Calculated properties

pyroxmangite (MnSiO3), neutral Si-site vacancy, 2i, frac. coords. 0.24 0.29 0.93, μ_Si at the Si-rich limit; r²SCAN+U (remark: ends as Mn on Si's site beside a vacancy of Mn); change of net moment: 2 μB